First-principles data

| compound | symmetry | system | method | result |
|---|---|---|---|---|
| tin platinum sulfide SnPtS4 | P2/m | nanosheet, number of layers: 2 | PET-OMat-S+D3(BJ) (machine-learned potential) | cleavage energy 0.45 J/m2 |
| LiSrBi | Pnma | (101) surface | r²SCAN+rVV10 | VBM depth below vacuum (semi-local functional) 2.95 eV; surface χ (semilocal DFT) 2.15 eV |
| intermetallic YHg | Pm-3m | - | DFT (r2SCAN) | ρ 9.45 g/cm3; atomization energy per atom 2.88 eV atom⁻¹; D(E_F) 0.67 per eV per atom |
| cesium iron vanadium bromide Cs2FeVBr6 | Fm-3m | - | r²SCAN+U | largest atomic magnetic moment 3.66 μB; magnetisation μ_0M 0.27 T; ferromagnetic stabilization energy relative to the lowest competing magnetic order 1 meV per magnetic atom |
| BaFe2OSe2 | Pmmn | - | DFT (r2SCAN) | ρ 5.16 g/cm3; decomposition energy ΔE_d (compound minus competing phases) 25 meV/atom; atomization energy per atom 4.61 eV atom⁻¹ |
| MnAu(SO4)2 | P-1 | - | r²SCAN+U | ΔH_f -1.40 eV atom⁻¹ |
| CaBe(CO3)F2 | Pma2 | - | DFT (r2SCAN) | ρ 2.40 g/cm3; atomization energy per atom 5.82 eV atom⁻¹ |
| rhombohedral CsGeI3 | - | - | DFT (PBE) | net magnetization 0.00 μB/atom |